{"compound": "Sn2O3", "space_group": "R-3", "system": "electrons", "method": "HSE06 with spin–orbit coupling", "thermoelectric power at 300 K and a carrier density of 1e+18 cm⁻³ [μV K⁻¹]": -692, "thermoelectric power at 300 K and a carrier density of 1e+19 cm⁻³ [μV K⁻¹]": -494, "thermoelectric power at 300 K and a carrier density of 1e+20 cm⁻³ [μV K⁻¹]": -298, "thermoelectric power at 300 K and a carrier density of 1e+21 cm⁻³ [μV K⁻¹]": -114}
{"compound": "tetragonal Cd₂TeS", "space_group": "P4̄m2", "system": "conduction-band electrons", "method": "r2SCAN with spin–orbit coupling", "thermoelectric power at 300 K and a carrier density of 1e+18 cm⁻³ [μV K⁻¹]": -222, "thermoelectric power at 300 K and a carrier density of 1e+19 cm⁻³ [μV K⁻¹]": -78, "thermoelectric power at 300 K and a carrier density of 1e+20 cm⁻³ [μV K⁻¹]": -24}
{"compound": "tetragonal zinc orthosilicate", "space_group": "I4̄2m", "system": "positive charge carriers (holes)", "method": "r2SCAN with spin–orbit coupling", "thermoelectric power at 300 K and a carrier density of 1e+18 cm⁻³ [μV K⁻¹]": 640, "thermoelectric power at 300 K and a carrier density of 1e+19 cm⁻³ [μV K⁻¹]": 442, "thermoelectric power at 300 K and a carrier density of 1e+20 cm⁻³ [μV K⁻¹]": 249, "thermoelectric power at 300 K and a carrier density of 1e+21 cm⁻³ [μV K⁻¹]": 93}
{"compound": "orthorhombic lead tetraborate", "space_group": "Pmn2₁", "system": "conduction-band electrons", "method": "r2SCAN with spin–orbit coupling", "thermoelectric power at 300 K and a carrier density of 1e+18 cm⁻³ [μV K⁻¹]": -478, "thermoelectric power at 300 K and a carrier density of 1e+19 cm⁻³ [μV K⁻¹]": -283, "thermoelectric power at 300 K and a carrier density of 1e+20 cm⁻³ [μV K⁻¹]": -116}